DFT results

With PBEsol, we obtain for InZn2 (R-3m) a density of states within about 0.2 eV of the Fermi energy of 0.362 states/eV per atom, a mean Fermi velocity ⟨v_F⟩ of 11.60 10⁵ m/s, an unscreened plasma energy averaged over polarisation directions of 8.336 eV, an in-plane Drude plasma frequency of 8.704 eV, an unscreened plasma frequency along c of 7.546 eV and a mean ρ_0 × λ over crystal directions of 9.068 10⁻¹⁶ Ω m².
Calculations on Na4Au2SbP (Amm2) with r2SCAN yield an electron effective mass of 0.19 m₀.
Calculations on GaNbF6 (Fm-3m) with r2SCAN (remark: without LO-TO splitting) yield a top zone-centre optical mode of 668 cm^-1.
Calculations on a neutral Ga vacancy in Fe6Ga2B (P31m) (27-atom cell) with r2SCAN (remark: doubtful) yield a total spin moment m_s of the cell of 46.46 Bohr magnetons.
Calculations on Cs3CeY2Te6 (C2/m) with r2SCAN+rVV10 yield an on-site magnetic moment m_Ce of 1.04 Bohr magnetons.
Calculations on V3Zn6Al2Ga (C2/m) (-0.75% biaxial strain in the (001) plane) with PBEsol yield a frequency of the lowest Γ-point optical mode (negative values denote imaginary frequencies) of 122.2 cm^-1.
With r2SCAN, we obtain for NbSn2 (Fddd) an optical reflectivity R at 450 nm of 49 %, an optical reflectivity R at 550 nm of 50 %, an optical reflectivity R at 633 nm of 50 % and an optical reflectivity R at 650 nm of 50 %.
With r2SCAN with HSE06 band edges, we obtain for a Mg_Cu center in chalcopyrite copper indium diselenide (I-42d) (remark: further charges may be stable) a (+/0) charge transition level above the VBM of 0.75 eV and a (+/0) charge transition level below the CBM of 0.01 eV.
With r2SCAN + SOC, we obtain for conduction-band electrons in BaZnZr2N4 (Cmcm) (remark: The undoped crystal's own electrons and holes change the coefficient by 10 μV/K or more up to 10¹⁸ per cm³ at 900 K, and the second set's often at heavier doping and lower temperature too. Those values hang on the gap, and on giving electrons and holes the same relaxation time. r2SCAN usually makes a gap too narrow. HSE06 gives these bands a gap of 1.49 eV) a peak τ-scaled power factor σS²/τ at 300 K of 3.7 ×10¹⁰ W/(m K² s), a peak τ-scaled power factor σS²/τ at 600 K of 11 ×10¹⁰ W/(m K² s) and a peak τ-scaled power factor σS²/τ at 900 K of 19 ×10¹⁰ W/(m K² s).
With r2SCAN+rVV10, we obtain for PdGa(110)/TiAl(101) a work of separation (WoS) of 3.21 J m⁻², a shortest film–substrate distance of 2.33 angstrom and a contact potential difference (CPD) of 0.18 eV.
With r2SCAN, we obtain for SrCu2Ga3 (P6/mmm) an avg. Bader vol. (Sr) of 18.1 Å³, an avg. Bader vol. (Cu) of 15.5 Å³ and an avg. Bader vol. (Ga) of 18.7 Å³.
Calculations on CuAlSn2O6 (R3) with PBEsol yield a density of states within about 0.2 eV of the Fermi energy of 0.689 states/eV per atom, a VRH shear modulus G of 73.26 GPa, an E_Hill of 192.1 GPa, a single-crystal elastic constant C11 of 315.7 GPa, a single-crystal elastic constant C12 of 154.7 GPa and a single-crystal elastic constant C13 of 96.40 GPa.
Calculations on Fe2PtPdNi4 (P4/mmm) with LDA yield a computed band gap of 0.00 eV.
With r2SCAN+U+rVV10, we obtain for Sr2CrCl6 (P2_1/c) an on-site magnetic moment m_Cr of 3.42 Bohr magnetons.
With r2SCAN+rVV10, we obtain for Pu(HPO3)2 (P-3m1) a computed band gap of 1.60 eV.
Calculations on a Ca_Ba center in Ba2Ca(BO3)2 (C2/m) with r2SCAN with HSE06 band edges yield a ZPL position for electron capture by a center of charge +1 of 4.94 eV, a Franck–Condon shift for electron capture at charge +1 of 1.22 eV, a mean phonon energy of the q → q − 1 electron-capture transition with q = +1 of 78 meV, a lower limit of the Huang-Rhys parameter for electron capture at q = +1 of 15.6, a classical barrier for nonradiative electron capture in the +1 charge state of 2.82 eV and a peak emission energy E_em for electron capture at charge +1 (if radiative) of 3.72 eV.
Calculations on TaNb2O6 (P4_2/mnm) with TASK yield a density of states within about 0.4 eV of the Fermi energy of 0.262 states/eV per atom.
With a hydrogen-like model (on r2SCAN's band mass), we obtain for a Na_i center in Mg2SnGeN4 (Pmn2_1) (remark: a hydrogen-like estimate) a donor depth below E_c of 0.03 eV and a distance of the deepest charge transition level from the closer band edge of 0.03 eV.
Calculations on Mn3Sc3S8 (C2/m) with r2SCAN yield a conduction-band effective mass along b of 1.4 m₀, an effective electron mass at 2° to the a direction of 1.5 m₀ and an electron effective mass along a direction 2° from the reciprocal axis c* of 7.8 m₀.
Calculations on Sr8As5P (I-4) with r2SCAN+rVV10 yield a Drude plasma frequency of 1.73 eV, a v_F,rms of 1.88 ×10⁵ m/s, a ρλ of 35.3 ×10⁻¹⁶ Ω m², an ω_p,min of 1.72 eV, an ω_p,max of 1.73 eV and a ρ_0λ along the best axis of 35.1 ×10⁻¹⁶ Ω m².
With r2SCAN, we obtain for the (110) surface of germanium nitride (I-43d) (terminated by half a plane of Ge over Ge and N) a surface energy σ of 1.96 J m⁻².
With r2SCAN+U, we obtain for Ga4Cr2O9 (P-3c1) a formation energy per atom of -2.22 eV per atom.
With r2SCAN+U+rVV10, we obtain for RbLiCoBr4 (P2_1/m) a θ_CW of -7.2 K.
With HSE06, we obtain for zirconium titanate (P-42_1m) (-1% uniaxial strain along [001]) (remark: doubtful) an electron effective mass of 1.17 m₀.
With r2SCAN with HSE06 band edges, we obtain for a Nb_Hf center in hafnium titanate (P-1) a zero-phonon transition energy for hole capture by the q = 0 defect of 3.74 eV, a lattice relaxation energy for hole capture by the 0 charge state of 0.63 eV, an avg. phonon energy (h⁺ capture at q = 0) of 79 meV, a lower limit on the Huang–Rhys factor for hole capture by a center of charge 0 of 8.0 and a PL peak position for radiative hole capture by the 0 charge state of 3.11 eV.
Calculations on the (10-11) surface of BaAgSb (P6_3/mmc) (terminated by half a plane of Ba over Ag) with r2SCAN+rVV10 yield a computed E_g(surface) of 0.26 eV.
With r2SCAN, we obtain for zinc rhodium oxide (Fd-3m) a √⟨u²⟩ per Cartesian component for Zn at 0 K of 0.040 angstrom, a √⟨u²⟩ per Cartesian component for Rh at 0 K of 0.029 angstrom and a √⟨u²⟩ per Cartesian component for O at 0 K of 0.049 angstrom.
With r2SCAN+rVV10, we obtain for Rb3SeS2 (P321) a density of 3.14 g/cm³, a formation energy with respect to competing phases of 11 meV per atom and an atomisation energy per atom of 2.99 eV per atom.
Calculations on beta-DyAl3 (R-3m) with r2SCAN yield an avg. Bader vol. (Dy) of 17.2 Å³ and an avg. Bader vol. (Al) of 19.7 Å³.
With PBEsol, we obtain for TlCrVI6 (P312) a VRH shear modulus G of 8.77 GPa, an E_Hill of 22.71 GPa, a single-crystal elastic constant C11 of 41.29 GPa, a single-crystal elastic constant C12 of 17.80 GPa, a single-crystal elastic constant C13 of 13.02 GPa and a single-crystal elastic constant C33 of 16.75 GPa.
Calculations on SrPt5Sb2 (Immm) with r2SCAN yield a ⟨q_Bader⟩(Sr) of 1.45 e, a ⟨q_Bader⟩(Pt) of -0.56 e and a ⟨q_Bader⟩(Sb) of 0.69 e.
With PBEsol, we obtain for CsVS2 (C2/c) an average volume per atom of 28.9 A^3/atom.